compound	space group	functional	lowest optical phonon at the zone centre (negative if imaginary) [cm⁻¹]
cobalt arsenic sulfide	No. 31	PET-OMat-S (machine-learned potential)	144.7